With DFT (r2SCAN), we obtain for YB₁₂H₁₂ [C2/c] a theoretical hydrostatic deformation potential of the gap (dE_g/dlnV) of 1.75 eV and a theoretical volume deformation potential of the minimum direct band gap of 1.75 eV.